Q: What does r²SCAN give for GaAlP2 [P-4m2]?
A: The wavenumber of the most intense infrared band is 438 cm-1, the integrated molar absorption coefficient of the strongest IR band is 732 km/mol, the IR intensity summed over all modes is 1650 km/mol and the highest LO frequency of the IR-active modes is 477 cm-1.

Q: What does r2SCAN+U give for RbK₂VF₆ [P2₁/c, monoclinic]?
A: The principal component of the electric field gradient at the rubidium site is -3.48 ×10²¹ V/m², the ηQ(Rb) is 0.59, the size of the Rb NMR quadrupolar coupling CQ is 11.2 MHz, the maximum rubidium nuclear quadrupole resonance (NQR) frequency is 5.94 MHz, the principal component of the electric field gradient at the potassium site is 1.53 ×10²¹ V/m² and the ηQ(K) is 0.95.